KAgScTe3 in #11 / r²SCAN+rVV10 / EFG tensor eigenvalue Vzz for K: -0.47 ×10²¹ V/m² / K quadrupolar asymmetry parameter ηQ: 0.18 / size of the K NMR quadrupolar coupling CQ: 0.692 MHz / frequency of the uppermost K NQR line: 0.348 MHz / EFG tensor eigenvalue Vzz for Ag: -3.68 ×10²¹ V/m² / Ag quadrupolar asymmetry parameter ηQ: 0.14